Computed values

SrAuSi2P3 (P21/m); HISS; volume of the conventional unit cell (Z = 2) 312.2 Å³
NbRu2Al (P4/mmm); PET-OMAD-S (machine-learned potential); cell volume V 57.40 Å³; number of formula units Z 1
HoPd₃S₄ (Pm3̄n, #223); DFT (r2SCAN); volume of the conventional unit cell (16 atoms) 295.0 Å³
Pd₂CuB (Cmcm, #63); DFT (r2SCAN); cell volume V 195.4 Å³; number of formula units Z 4
ZrRhGa (P63/mmc); DFT-PBEsol; cell volume 96.14 Å³; number of atoms in the cell 6; volume per atom 16.02 Å³
Ag₃CrClO₄ (P4/nmm, #129); DFT-PBE; unit-cell volume 297.5 Å³; number of atoms in the cell 18; volume per atom 16.53 Å³
KY₂CuO₄ (P3̄m1, #164); DFT (r2SCAN); volume of the conventional unit cell (8 atoms) 125.3 Å³; volume per atom 15.66 Å³
Y₄Ni₄Ga (C2/m, #12); r2SCAN+rVV10; cell volume (18 atoms) 341.2 Å³